Simulation summary

Compound & Space group & Case & Functional & Remark & Result \\
\hline
HfZrO4 & Pc & Al on Zr's site next to La on Hf's site, an ordered alloy & HSE06 hybrid DFT & - & metastable charge-state transition level (-/2-) referenced to the VBM 1.21 eV; metastable charge-state transition level (-/2-) under the CBM 4.37 eV \\
monoclinic HfO2 & P21/c, No. 14 & defect pair of Lu incorporated on the Hf sublattice and In incorporated on the Hf sublattice & r2SCAN meta-GGA & the host may rearrange around In_Hf–Lu_Hf(0) & metastable acceptor ionization energy (0/-) 0.59 eV \\
zinc blende ZnS & F-43m, No. 216 & defect pair of Cl incorporated on the S sublattice and Al incorporated on the Zn sublattice & r2SCAN meta-GGA & Al_Zn–Cl_S(+2) is lower with its parts further apart & metastable charge-state transition level (2+/+) referenced to the VBM 2.28 eV \\
cubic Sc2O3 & - & defect pair of a H interstitial defect and F incorporated on the O sublattice & r2SCAN meta-GGA & - & metastable charge-state transition level (2+/+) referenced to the VBM 4.20 eV; metastable charge-state transition level (+/0) referenced to the VBM 1.14 eV \\